compound & symmetry & theory & remark & result \\
\hline
O$_{2}$ScTeY & P2$_{1}$/m, #11 & r²SCAN + SOC & - & Seebeck coefficient α at 900 K without doping 216 uV/K \\
Cu$_{2}$O$_{2}$S$_{2}$Sr$_{2}$Zn & I4/mmm, #139 & r²SCAN + SOC & - & intrinsic a-axis thermopower at 900 K -193 uV/K; c-axis Seebeck coefficient α$_{c}$ (undoped, T = 900 K) -810 uV/K \\
CuNbS$_{3}$ & Pnma, #62 & r²SCAN + SOC & The undoped crystal's own electrons and holes change the coefficient by 10 μV/K or more up to 10¹⁹ per cm³ at 600 K and up to 10²⁰ at 900 K, and the second set's often at heavier doping and lower temperature too. Those values hang on the gap, and on giving electrons and holes the same relaxation time. r2SCAN usually makes a gap too narrow & intrinsic a-axis thermopower at 300 K 507 uV/K; intrinsic a-axis thermopower at 600 K 324 uV/K; intrinsic a-axis thermopower at 900 K 250 uV/K; undoped b-axis Seebeck coefficient at 300 K -142 uV/K; undoped b-axis Seebeck coefficient at 600 K -91 uV/K; undoped b-axis Seebeck coefficient at 900 K -68 uV/K \\
AsBiSe$_{3}$ & R3m, #160 & r²SCAN + SOC & The undoped crystal's own electrons and holes change the coefficient by 10 μV/K or more up to 10¹⁹ per cm³ at 600 K and up to 10²⁰ at 900 K, and the second set's often at heavier doping and lower temperature too. Those values, of which some even have their sign reversed, hang on the gap, and on giving electrons and holes the same relaxation time. r2SCAN usually makes a gap too narrow. HSE06 gives these bands a gap of 0.46 eV & Seebeck coefficient α at 600 K without doping -49 uV/K; Seebeck coefficient α at 900 K without doping -44 uV/K \\